gallium chromium oxide GaCrO$_{3}$ (R3c), transition: Curie by r2SCAN+U+rVV10 fit to orders => Weiss temperature θ from a fit to spin-configuration energies 81 K, magnon bandwidth from energy mapping 31 meV, D$_{sw}$ (energy-mapping method) 26 meV Å²
Rb2CrF4 (Cmce), transition: Curie by r2SCAN+U fit to orders => Weiss temperature θ from a fit to spin-configuration energies 124 K, magnon bandwidth from energy mapping 32 meV
MnSmSbO (P4/nmm), transition: Néel by r2SCAN fit to orders => Weiss temperature θ from a fit to spin-configuration energies -1703 K
CrClF$_{2}$ (I4$_{1}$/amd), transition: Néel by r2SCAN+U fit to orders => Weiss temperature θ from a fit to spin-configuration energies -46 K, magnon bandwidth from energy mapping 26 meV, magnon velocity from energy mapping 5.8 km/s